First-principles data

rhombohedral ZnSnAsP (R3m), CB electrons by HSE06+SOC → thermopower S with 1e+18 carriers/cm³ at 600 K -325 uV/K, thermopower S with 1e+19 carriers/cm³ at 600 K -197 uV/K, thermopower S with 1e+20 carriers/cm³ at 600 K -135 uV/K
tetragonal Y₂Co₂Zn (P4/mbm), neutral cobalt-on-yttrium antisite defect (Co_Y), 30 atoms per supercell by hybrid DFT (HSE06) → electronic density of states near the Fermi level (within about 0.4 eV) 0.502 states/eV per atom, degree of spin polarisation around E_F -14.88 %, total magnetization of the cell 14.92 Bohr magnetons, maximum spin magnetic moment on a single atom 2.149 Bohr magnetons
Y3Co2Ga9 (Immm) by DFT (r2SCAN) (remark: metallic, and in good metals electrons carry most of the heat) → B/G ratio 1.39, longitudinal speed of sound 5.18 km s⁻¹, shear sound velocity 3.14 km s⁻¹, mean acoustic wave velocity 3.47 km s⁻¹, Debye temperature 401 K, theoretical minimum κ_L 0.96 W m⁻¹ K⁻¹
orthorhombic KCu₂NbS₄ (Ama2) by DFT (r2SCAN) → phonon free energy F_ph(50 K) 36 meV per atom, phonon free energy F_ph(100 K) 31 meV per atom, phonon free energy F_ph(200 K) 11 meV per atom, phonon free energy F_ph(298 K) -19 meV per atom, phonon free energy F_ph(600 K) -153 meV per atom, phonon free energy F_ph(1000 K) -390 meV per atom
monoclinic Rb₂NaPuO₄ (P2/m) by DFT (r2SCAN) → convex hull distance ΔE_hull 0.0 meV per atom, cohesive energy 4.46 eV atom⁻¹, density 6.12 g/cm3, spin-orbit-corrected formation energy per atom -2.350 eV atom⁻¹
tetragonal Sr₂RhCu₃As₄ (P4̄m2) by DFT (r2SCAN) → (ρλ)_max (worst transport axis) 44.5 ×10⁻¹⁶ Ω m²
Sc₃Au deposited on HfO₂ by DFT (r2SCAN) (remark: a learned potential made the glass) → work function of the separated electrode 3.11 eV, unrelaxed W_ad 4.03 J/m2
Cs2Al2O(AsO4)2 (P-1) by DFT (r2SCAN) → specific heat at constant volume at 298 K 0.441 J g⁻¹ K⁻¹
GaRh2Se4 (Fd-3m) by DFT (r2SCAN) → ⟨V_Bader⟩(Ga) 19.1 Å^3, ⟨V_Bader⟩(Rh) 15.8 Å^3, ⟨V_Bader⟩(Se) 24.5 Å^3
trigonal GaAl₂BN₄ (P3m1) by DFT (r2SCAN) → lowest optical phonon frequency at Γ (imaginary shown as negative) 132.6 cm⁻¹
Mg3Ni3PtO8 (R-3m) by r2SCAN+U → 11 component of the elastic stiffness tensor in Voigt notation 291 GPa, 12 component of the elastic stiffness tensor in Voigt notation 102 GPa, 13 component of the elastic stiffness tensor in Voigt notation 96.8 GPa, 33 component of the elastic stiffness tensor in Voigt notation 275 GPa, 44 component of the elastic stiffness tensor in Voigt notation 93.5 GPa, 14 component of the elastic stiffness tensor in Voigt notation -2.3 GPa
monoclinic NaFeW₂O₈ (P2/c) by r2SCAN+U → closest W–O contact distance 1.72 Å, closest Fe–O contact distance 1.94 Å, closest Na–O contact distance 2.33 Å
orthorhombic Ba₂InSbSe₅ (Cmc2₁) by DFT (r2SCAN) (remark: signs depend on the cell's orientation) → d32 (SHG) 9.00 pm/V, d31 (SHG) -2.61 pm/V, d33 (SHG) 2.49 pm/V
monoclinic Na₂BiSnCl₈ (P2/m) by hybrid DFT (HSE06) → theoretical smallest direct band-gap energy E_g,dir 1.06 eV, theoretical energy gap including spin-orbit interaction 1.02 eV
HfTi7N8O4 (Imm2) by MACE-MPA-0 (machine-learned potential) → G_H 40.44 GPa, Young's modulus (Voigt–Reuss–Hill average) 111.0 GPa, ν_VRH 0.372, polycrystalline P-wave velocity 7.183 km s⁻¹, polycrystalline transverse sound velocity 3.238 km s⁻¹, θ_D from the mean sound velocity 442.4 K
orthorhombic BaCaMgSb₂ (Cmc2₁) by r2SCAN+rVV10 shifted to the HSE06 gap → theoretical optical absorption onset relative to E_g 0.83 eV, absorption threshold for vertical transitions at α = 10 μm⁻¹ 2.15 eV, absorption coefficient at 589 nm from direct transitions 7.3 per μm, ideal solar cell efficiency for a 0.5 μm thick absorber with direct absorption only 13.5 %
monoclinic Gd₂Re₂Si₂B (C2/m) by DFT (r2SCAN) → 3p-projected electron count per Si site in the occupied bands 2.9, barycentre of the filled part of the Si 3p band referenced to the Fermi energy -3.51 eV, 2p-projected electron count per B site in the occupied bands 2.4, barycentre of the filled part of the B 2p band referenced to the Fermi energy -2.79 eV
LaNi2In (P63/mmc) by SevenNet-l3i5 (machine-learned potential) (remark: without LO-TO splitting) → ω_max(Γ) 195 cm⁻¹
cubic NiAgGaAl (F4̄3m), constrained to the NiCuGaAl lattice by DFT-PBEsol → electronic density of states near the Fermi level (within about 0.2 eV) 0.217 states/eV per atom, mean Fermi speed 11.12 10⁵ m/s, maximum spin magnetic moment on a single atom 0.000 Bohr magnetons, orientationally averaged unscreened plasma frequency 7.654 eV, direction-averaged resistivity scaling figure of merit (ρ_0λ) 9.410 10⁻¹⁶ Ω m²
orthorhombic NiRh₂Ir (Pmmm) by DFT (r2SCAN) → magnetization M 0.00 μB/atom
cubic Ar(111)/cubic BP(110) junction by r2SCAN+rVV10 → ideal work of separation (W_sep) 0.146 J/m2, smallest cross-interface atomic separation 3.71 Å, interface dipole -0.143 eV
triclinic Rb₂NaNpF₆ (P1̄) by DFT (r2SCAN) → 44 component of the elastic stiffness tensor in Voigt notation 17.0 GPa, 55 component of the elastic stiffness tensor in Voigt notation 5.4 GPa, 66 component of the elastic stiffness tensor in Voigt notation 6.9 GPa, 14 component of the elastic stiffness tensor in Voigt notation -4.4 GPa, 15 component of the elastic stiffness tensor in Voigt notation 0.8 GPa, 16 component of the elastic stiffness tensor in Voigt notation 0.0 GPa
trigonal In₆NP₂As₃ (P3m1) by r2SCAN+SOC → heat of formation -0.22 eV atom⁻¹
Ba₀.₉₀₅Pb₀.₀₉₅TiO₃ (P4mm), disordered solid solution by DFT (r2SCAN) (remark: The cell didn't keep the structure that is given, since the atoms of one kind of site moved 0.10 Å together, so its values are those of a distorted form) → mean atomic volume 13.0 Å3/atom
hexagonal K₆Na₃GaSb₄ (P6₃/mmc), antimony-site vacancy (V_Sb), Wyckoff position 2a at (0, 0, 0), chemical potentials most favourable to the defect by r2SCAN+rVV10 with HSE06 band edges (remark: further charges may be stable) → formation energy E_f of the defect with charge +3 for a Fermi level at the top of the valence band 0.59 eV, formation energy E_f of the defect with charge +2 for a Fermi level at the top of the valence band 0.61 eV, formation energy E_f of the defect with charge +1 for a Fermi level at the top of the valence band 1.30 eV, formation energy E_f of the defect with charge 0 for a Fermi level at the top of the valence band 2.65 eV, formation energy E_f of the defect with charge -3 for a Fermi level at the top of the valence band 7.31 eV
trigonal CaInS₂Cl (P3m1), strontium at the calcium position (Sr_Ca) by r2SCAN+rVV10, against HSE06's band edges (remark: relaxed again to a c axis 7% shorter than its try's) → donor level below the CBM 2.02 eV, trap depth of the deepest defect level, relative to the nearest band edge 0.38 eV
orthorhombic V₂Ru₃Rh₃ (Pmmm) by DFT (r2SCAN) → V magnetic moment -0.07 Bohr magnetons
trigonal CsBaTmCl₆ (P3̄1c) by r2SCAN+rVV10 → E(VB) − E(VB−1) 0.00 eV
WO₃(010) covered by Co(0001) by r2SCAN+rVV10 → separation between the metal and substrate slabs 1.36 Å
orthorhombic CsRb₂CdF₅ (Immm), (100)-plane biaxial strain: -2.25% by r2SCAN0 → theoretical minimum direct band gap 7.645 eV
trigonal In₄Al₂P₃As₃ (P3m1), constrained to the In₄Ga₂P₃As₃ lattice by PET-OMAD-S (machine-learned potential) → bulk modulus 63 GPa
rhombohedral Mg₁₂In₆Al (R3̄) by DFT (r2SCAN) → modulus of rigidity (G) 10.7 GPa, Young's modulus 29.6 GPa, Poisson's ratio 0.38, density 3.75 g/cm3, bulk modulus −V(∂P/∂V) 40.3 GPa, universal anisotropy index (5G_V/G_R + K_V/K_R − 6) 3.9